Calculated properties

Y2Ru5AlSi2 (P4/mbm) was studied in r²SCAN, where its n(Y 4d) per atom summed over filled states equals 2.0, its occupied Y 4d band center relative to the Fermi level equals -2.40 eV, its n(Ru 4d) per atom summed over filled states equals 7.5, its occupied Ru 4d band center relative to the Fermi level equals -2.07 eV, its n(Al 3p) per atom summed over filled states equals 2.1 and its occupied Al 3p band center relative to the Fermi level equals -2.64 eV.
Cs3B3O4(OH)4·2H2O (Cmc21) was studied in r²SCAN, where its E(VB) − E(VB−1) equals 0.02 eV.
Within HSE06, CeUCl6 (P-6) is found to have a highest U on-site moment magnitude within atom-centered spheres of 2.77 μB and a highest Ce on-site moment magnitude within atom-centered spheres of 0.98 μB.
Within r²SCAN, IrTaB (Pmma) is found to have a reflectivity for light of wavelength 450 nm of 49 %, a reflectivity for light of wavelength 550 nm of 51 %, a reflectivity for light of wavelength 633 nm of 52 % and a reflectivity for light of wavelength 650 nm of 52 %.
Within r2SCAN and r2SCAN+rVV10, In2ZnTeS3 (P1) is found to have a refractive index for light polarized at θ = 69° from z and φ = 139° from x of 2.511, a refractive index for light polarized at θ = 51° from z and φ = 31° from x of 2.533 and a refractive index for light polarized at θ = 47° from z and φ = −109° from x of 2.555.
Substitutional Lu on the Y site in Zn2Au4YMg (R-3m) (1/4 substitution) was studied in HSE06, where its average DOS within approximately ±0.4 eV of the Fermi level equals 0.314 states/eV per atom.
Within r2SCAN+U, MnSbO4 (Cmmm) (T = 600 K) is found to have a third-order anharmonic force in classically sampled thermal configurations as a percent of the harmonic force of 19, a Γ_4ph as a percentage of Γ_total for heat-carrying phonons of 11 and a wave-like tunneling share of κ_L in percent of 2.
NbV2 (Fd-3m) was studied in HSE12, where its average DOS within approximately ±0.4 eV of the Fermi level equals 0.978 states/eV per atom.
Within r²SCAN, the 4H-SiC/amorphous ErYO3 interface (remark: a learned potential made the glass) is found to have a density of the dielectric of 6.784 g cm⁻³ and a high-frequency dielectric constant of the insulator of 3.763.
Within r²SCAN, the (110) surface of Ta4Ga2C (Pbam) is found to have a surface energy per unit area of 2.32 J/m2.
Within r2SCAN+rVV10, F-43m BeTe(100) on I41/a SrZnF4(001) is found to have a work of separation of 1.33 J/m2, a closest atomic contact across the interface of 1.63 angstrom and an interface dipole of 3.11 eV.
Within r²SCAN, Pd3SrO6 (Cmmm) is found to have an electric field gradient V_zz at Sr of -16.8 ×10²¹ V/m², a η_Q(Sr) of 0.39, a magnitude of the Sr quadrupole coupling constant of 124 MHz and a highest NQR transition frequency for Sr of 20.4 MHz.
poitevinite (CuSO4·H2O) was studied in r2SCAN+U, where its formation energy from the elements equals -1.28 eV atom⁻¹. When it is measured, the formation enthalpy is -1085.8 kJ/mol for CuSO4(H2O), or -1.2504 eV/atom.
Within r²SCAN, Al31BiN32 (P-43m) is found to have a mean atomic volume of 10.7 A^3/atom.
Cu2NdLaO2S2 (P4mm) was studied in r²SCAN (remark: 4f levels left out), where its distance to the convex hull equals 5 meV atom⁻¹ and its theoretical density equals 6.33 g cm⁻³.
NiPd3Co4 (Immm) was studied in SevenNet-l3i5 (machine-learned potential), where its mean atomic volume equals 12.6 A^3/atom.